First-principles data

crystal	space group	method	result
monoclinic Mg2Pd2In3	C2/m, #12	r2SCAN meta-GGA	unit-cell volume 284.1 Å³; number of formula units Z 2
trigonal Ge5Si2C	P3m1, #156	DFT-LDA	unit cell volume 150.9 Å³; number of formula units Z 1; volume per atom 18.87 Å³
monoclinic YAg2ScO4	P21/m, #11	r2SCAN meta-GGA	volume of the conventional unit cell 241.8 Å³; number of atoms in the cell 16; volume per atom 15.11 Å³
tetragonal Si2OSeS2	P-4n2, #118	r2SCAN meta-GGA	unit cell volume 565.4 Å³; number of formula units Z 4; volume per atom 23.56 Å³
tetragonal Nb2Cu	P4/nmm, #129	DFT-LDA	conventional cell volume (6 atoms) 92.06 Å³
tetragonal Ti2Ni	I4/mmm, #139	r2SCAN+rVV10	conventional cell volume (6 atoms) 85.89 Å³
LaHfNbO5	Pca21	r2SCAN meta-GGA	unit cell volume 434.6 Å³; number of formula units Z 4
tetragonal PbZrO3	I4/mcm, #140	r2SCAN meta-GGA	cell volume V 282.8 Å³; number of atoms in the cell 20
orthorhombic La2InN	Cmcm, #63	r2SCAN meta-GGA	volume of the unit cell (Z = 4) 390.7 Å³
tetragonal Pd4Pt8Te5	I4/mmm, #139	r2SCAN meta-GGA	volume of the unit cell (Z = 2) 648.7 Å³
monoclinic Sc2GaAlO6	Cm, #8	vdW-DF-cx	unit-cell volume 221.5 Å³; number of atoms in the cell 20
monoclinic Zr2TaSe4Te2	C2/m, #12	HSE06 hybrid DFT	unit cell volume 519.0 Å³; number of formula units Z 2